Computed values

Formula & Space group & Case & Method & Remark & Result \\
\hline
CaFeOSe & Pnma & - & r2SCAN meta-GGA & - & a-axis electron effective mass 2.5 mₑ; conduction-band effective mass along b 3.7 mₑ; effective electron mass in the c direction 7.9 mₑ \\
NiRh₂ & Cmcm & - & r2SCAN meta-GGA & - & mean-field estimate of the ordering temperature 657 K; paramagnetic Curie temperature θp 649 K \\
MgScSbO₅ & P1̄ & - & r2SCAN+rVV10 & - & magnetic moment 0.00 μB/atom \\
amorphous Si50Mg40Li10 oxide & - & - & r2SCAN+rVV10 & a learned potential made the glass & Cahill minimum lattice thermal conductivity at 300 K 1.2 W/mK; high-temperature limit of the Cahill-Pohl minimum thermal conductivity 1.4 W/mK; longitudinal acoustic (LA) sound velocity vLA 6.23 km/s; transverse elastic wave velocity 3.50 km/s \\
Sc₃AlO₆ & R3̄ & - & r2SCAN meta-GGA & - & BTE-calculated LTC along the a axis at 300 K using r2SCAN 18.21 W/mK; r2SCAN lattice thermal conductivity κL in the b direction at 300 K from the phonon Boltzmann equation 18.21 W/mK; r2SCAN BTE lattice thermal conductivity along c at 300 K 16.09 W/mK; MFP below which phonons contribute 50% of κ_lat at 300 K (r²SCAN, BTE) 60.2 nm; isotropic average of the lattice thermal conductivity tensor at 300 K without isotopic disorder (phonon Boltzmann equation, r2SCAN meta-GGA) 17.51 W/mK; proportion of heat-carrying phonon scattering due to four-phonon interactions in an r2SCAN BTE calculation at 300 K 2.3 % \\
Ba₃Zn₁₀In & Immm & - & r2SCAN meta-GGA & - & ρλ figure of merit along the worst transport axis 32.8 ×10⁻¹⁶ Ω m² \\
Sc₂InAl & P4/mmm & - & r2SCAN meta-GGA & - & imaginary part of the interband dielectric function at 3 eV 14; imaginary part of the interband dielectric function at 5 eV 9.9 \\
CoIrF₆ & R3̄ & P = 3 GPa & r2SCAN meta-GGA & - & lowest zone-centre optic mode frequency (negative when imaginary) -508.4 cm-1 \\
HfTiAsP & P3̄m1 & - & r2SCAN meta-GGA & - & electronic DOS at the Fermi energy 0.29 per eV per atom \\
InAlN₂ & I4̄2d & at T = 300 K & r2SCAN meta-GGA & - & phonon frequency at 50% of cumulative κ_lat (grain size 100 nm) 100 cm-1; phonon frequency at 90% of cumulative κ_lat (grain size 100 nm) 318 cm-1 \\
In₃Ga₅N₅As₃ & Pmm2 & - & r2SCAN meta-GGA & - & volumetric mass density 6.146 g/cm^3; average distance from each atom to its closest neighbor 2.167 Å; lattice parameter a 3.588 Å; b-axis length 3.649 Å; lattice parameter c 20.39 Å; ⟨dNN⟩ (N site, 4-fold coordination) 2.090 Å \\
half-Heusler TaRuSb & - & - & r2SCAN meta-GGA & - & main Raman peak position 162 cm-1; area % of the strongest Raman peak 87; scattering efficiency of the strongest Raman line 6500 ×10⁻⁹ per cm per sr; spectrally integrated Raman efficiency (all bands) 7500 ×10⁻⁹ per cm per sr; orientationally averaged clamped-ion permittivity 17.63 \\
Ta₅Cu & C2/m & - & GGA-PBEsol & - & density of states within about 0.2 eV of the Fermi energy 0.836 states/eV per atom \\
Ba₅Sr₄Ca₃ & P1̄ & - & r2SCAN meta-GGA & - & bare plasma frequency ωpl 1.49 eV; root-mean-square Fermi velocity 2.74 ×10⁵ m/s; ρ0λ product 66.6 ×10⁻¹⁶ Ω m²; minimum plasma energy ħω_p 1.33 eV; maximum plasma frequency 1.68 eV; product of bulk resistivity and mean free path (ρ0λ) along the optimal axis 52.8 ×10⁻¹⁶ Ω m² \\
alpha-SnO & P4/nmm & vacancy of O next to interstitial H & HSE06 hybrid DFT & the atom fills the vacancy; shallow levels aren't counted & q (only stable state) 1 e \\
Cd6RhO8 & Fm-3m & - & r2SCAN meta-GGA & - & Vzz at the Cd nucleus 5.51 ×10²¹ V/m²; electric field gradient asymmetry η at the cadmium nucleus 0.48; Vzz at the Rh nucleus -15.7 ×10²¹ V/m²; electric field gradient asymmetry η at the rhodium nucleus 0.00 \\
NbOsSb & F-43m & - & r2SCAN meta-GGA & - & DOS effective mass md* of the conduction band 0.65 mₑ; NC (300 K) 1.3e+19 per cm³; energy offset of the second conduction band from the first 1.65 eV; effective mass of holes 0.57 mₑ; hole DOS effective mass 2.3 mₑ; Nv at 300 K 8.7e+19 per cm³ \\
Pb₅ZrTi₄O₁₅ (PZT 20/80) & Cmm2 & - & r2SCAN meta-GGA & - & DOS effective mass md* of the conduction band 2.5 mₑ; NC (300 K) 1e+20 per cm³; energy offset of the second conduction band from the first 0.33 eV; effective mass of holes 0.59 mₑ; hole DOS effective mass 1.0 mₑ; Nv at 300 K 2.5e+19 per cm³ \\
ZrCoRuGa & F4̄3m & - & r2SCAN meta-GGA & - & shortest Co–Ga distance 2.66 Å; shortest Zr–Co distance 2.66 Å; shortest Zr–Ru distance 2.66 Å \\
ZnHgTe2 & P3m1 & -1.5% biaxial strain in the (11-20) plane & WC & - & strain energy Es 3.017 meV atom⁻¹; average in-plane stress (tensile positive) -1.022 GPa \\
Sr₃ZnTa₂O₉ (strontium zinc tantalate) & P3̄m1 & - & r2SCAN meta-GGA & - & hole effective mass in the ab plane 0.97 mₑ; effective mass of holes in the c direction 1.0 mₑ \\
Pnma YAlO3(001) on Pnma Ca2Si(011), fit 2 & - & - & r2SCAN+rVV10 & - & work of separation W_sep 1.29 J m-2; closest atomic contact across the interface 2.16 Å; interfacial dipole shift 0.131 eV \\
Sc₂Pt & P6̄2m & - & r2SCAN meta-GGA & - & unscreened Drude plasma energy 2.38 eV; minimum Drude plasma frequency over polarization directions 1.76 eV; first (lowest) plasmon energy 12.80 eV; −ε′/ε″ (633 nm) 0.06; αs (opaque sample) 52 %; visible transmittance T_vis at a film thickness of 10 nm 40 % \\
Ti5B2Sb & I4/mcm & - & r2SCAN meta-GGA & - & Vzz at the B nucleus 0.47 ×10²¹ V/m²; electric field gradient asymmetry η at the boron nucleus 0.05; magnitude of the B quadrupole coupling constant 0.462 MHz; highest nuclear quadrupole resonance frequency of boron 0.231 MHz; Vzz at the Sb nucleus 9.04 ×10²¹ V/m²; electric field gradient asymmetry η at the antimony nucleus 0.00 \\
SrB₂S₄ & P2₁/c & Si at the B position (Si_{B}), Wyckoff 4e, x = 0.47, y = 0.58, z = 0.57 & r2SCAN with HSE06 band edges & - & (+/-) defect level above the top of the valence band 2.49 eV; (+/-) defect level below the bottom of the conduction band 1.33 eV \\
In2Ti2O7 & C2/m & Al on Ti's site, in the growth that favours it most & r2SCAN with HSE06 band edges & - & E_f(q = -1, EF = E_VBM) 2.95 eV \\
Ti₅O₂(100) slab & C2/c & - & r2SCAN meta-GGA & - & work function φ 3.15 eV \\
MgZn₂WN₄ & I4̄2m & - & r2SCAN meta-GGA & - & B/G ratio 2.23; compressional wave velocity 6.04 km/s; transverse sound velocity 3.20 km/s; average acoustic velocity 3.58 km/s; TD 461 K; κ_min 1.3 W/mK \\
In2O3 & Ia-3 & Si migration by the interstitial mechanism, bixbyite, charge +4 & r2SCAN meta-GGA & - & barrier to long-range migration in three dimensions 2.34 eV \\
NaAlMo₂O₈ (sodium aluminum molybdate) & C2/c & at T = 300 K & r2SCAN meta-GGA & - & cubic force at classical thermal amplitudes (% of harmonic) 14; percent of heat-carrying phonon scattering due to four-phonon processes 24; coherences' conductivity κC as a percentage of total lattice thermal conductivity 30 \\
BaHfSe₃ & I4/mcm & - & RS-DDH & - & computed E_gap 1.41 eV \\
Ba₄Hf₃TiO₁₂ & Amm2 & - & r2SCAN meta-GGA & - & maximum thickness-shear electromechanical coupling coefficient k² 2.2 %; largest effective transverse piezoelectric coefficient of a clamped film 0.46 C/m²; maximum energy harvesting figure of merit 0.75 GPa \\